Formula, Space group, System, Method, Result
germanium(II) iodide, "P6_3/mmc, hexagonal", "temperature: 600, bands: hse06, carriers: electrons, doping: 19", "AMSET without the carriers' screening of phonons (r2SCAN's bands fitted to HSE06's, with spin-orbit coupling)", "n-type Seebeck coefficient S (10¹⁹ cm⁻³, 600 K, AMSET) -369 μV/K; n-type PF_max at 600 K calculated with AMSET 4.4 μW/(cm K²); AMSET power factor at 600 K and optimal electron doping along the most favourable axis 5.8 μW/(cm K²); AMSET peak σS² along the most favourable axis divided by σS² along the least favourable axis at equal n-type doping and 600 K 3.5; maximum figure of merit zT under electron doping at 600 K using an assumed lattice thermal conductivity 0.22"
Cu2AuTaTe4, "P-42m, tetragonal", "temperature: 600, bands: hse06, carriers: electrons, doping: 19", "AMSET without the carriers' screening of phonons (r2SCAN's bands fitted to HSE06's, with spin-orbit coupling)", "n-type Seebeck coefficient S (10¹⁹ cm⁻³, 600 K, AMSET) -417 μV/K; n-type PF_max at 600 K calculated with AMSET 16.3 μW/(cm K²); AMSET power factor at 600 K and optimal electron doping along the most favourable axis 21.9 μW/(cm K²); AMSET peak σS² along the most favourable axis divided by σS² along the least favourable axis at equal n-type doping and 600 K 4.0; maximum figure of merit zT under electron doping at 600 K using an assumed lattice thermal conductivity 0.68"
InAl2Sb3, Cc, -, "AMSET without the carriers' screening of phonons (r2SCAN's bands fitted to HSE06's, with spin-orbit coupling)", "n-type Seebeck coefficient S (10¹⁹ cm⁻³, 600 K, AMSET) -370 μV/K; intrinsic electron–polar-phonon scattering rate at 600 K 21.3 per ps"
sulvanite-type copper niobium selenide, -, -, "AMSET without the carriers' screening of phonons (r2SCAN's bands fitted to HSE06's, with spin-orbit coupling)", "n-type Seebeck coefficient S (10¹⁹ cm⁻³, 600 K, AMSET) -514 μV/K; intrinsic electron–polar-phonon scattering rate at 600 K 19.0 per ps; relative contribution of polar optical phonons to electron scattering in the pure crystal at 600 K 69 %; σ (AMSET, ne = 10¹⁹ cm⁻³, T = 600 K) 47 S/cm"